Cs2UO4 [I4/mmm] / r2SCAN / band center of the strongest IR absorption: 385 cm⁻¹ / integrated IR intensity (strongest peak): 3507 km/mol / sum of IR intensities: 6556 km/mol / max. polar LO freq.: 757 cm⁻¹
Na2GeO3 [Cmc21] / r2SCAN / band center of the strongest IR absorption: 799 cm⁻¹ / integrated IR intensity (strongest peak): 429 km/mol / sum of IR intensities: 2270 km/mol / max. polar LO freq.: 868 cm⁻¹
AgAlSnTe4 [I-4] / r2SCAN+rVV10 and r2SCAN / band center of the strongest IR absorption: 315 cm⁻¹ / integrated IR intensity (strongest peak): 510 km/mol / sum of IR intensities: 1153 km/mol / max. polar LO freq.: 324 cm⁻¹
N<sub>7</sub>P<sub>3</sub>Sc<sub>2</sub> [P-42<sub>1</sub>m, #113] / r2SCAN / band center of the strongest IR absorption: 969 cm⁻¹ / integrated IR intensity (strongest peak): 3367 km/mol / sum of IR intensities: 16890 km/mol / max. polar LO freq.: 1186 cm⁻¹
Bi<sub>3</sub>F<sub>6</sub>N [Pbcm, #57] / r2SCAN / band center of the strongest IR absorption: 454 cm⁻¹ / integrated IR intensity (strongest peak): 917 km/mol / sum of IR intensities: 5150 km/mol / max. polar LO freq.: 608 cm⁻¹
Se2S [C2] / r2SCAN+rVV10 and r2SCAN / band center of the strongest IR absorption: 189 cm⁻¹ / integrated IR intensity (strongest peak): 37.2 km/mol / sum of IR intensities: 94.4 km/mol / max. polar LO freq.: 331 cm⁻¹
AlBa<sub>2</sub>BiTe<sub>5</sub> [Cmc2<sub>1</sub>, #36] / r2SCAN+rVV10 and r2SCAN / band center of the strongest IR absorption: 231 cm⁻¹ / integrated IR intensity (strongest peak): 341 km/mol / sum of IR intensities: 2103 km/mol / max. polar LO freq.: 342 cm⁻¹
olivine GeMgMnO<sub>4</sub> / r2SCAN+U and HSE06 / band center of the strongest IR absorption: 688 cm⁻¹ / integrated IR intensity (strongest peak): 489 km/mol / sum of IR intensities: 3833 km/mol / max. polar LO freq.: 845 cm⁻¹
Li<sub>4</sub>P<sub>4</sub>O<sub>8</sub>N<sub>4</sub>H<sub>4</sub>·4H<sub>2</sub>O [P-1, #2] / r2SCAN / band center of the strongest IR absorption: 3428 cm⁻¹ / integrated IR intensity (strongest peak): 2800 km/mol / sum of IR intensities: 26708 km/mol / max. polar LO freq.: 3560 cm⁻¹
Al<sub>2</sub>CaP<sub>2</sub> [P6<sub>3</sub>/mmc, #194] / r2SCAN / band center of the strongest IR absorption: 361 cm⁻¹ / integrated IR intensity (strongest peak): 1821 km/mol / sum of IR intensities: 2805 km/mol / max. polar LO freq.: 424 cm⁻¹
Ag<sub>3</sub>As<sub>2</sub>K<sub>3</sub> [R-3m, #166] / r2SCAN+rVV10 and r2SCAN / band center of the strongest IR absorption: 189 cm⁻¹ / integrated IR intensity (strongest peak): 309 km/mol / sum of IR intensities: 765 km/mol / max. polar LO freq.: 252 cm⁻¹
AsBa<sub>2</sub>MgSb [Cmc2<sub>1</sub>, #36] / r2SCAN+rVV10 and r2SCAN / band center of the strongest IR absorption: 127 cm⁻¹ / integrated IR intensity (strongest peak): 223 km/mol / sum of IR intensities: 1315 km/mol / max. polar LO freq.: 269 cm⁻¹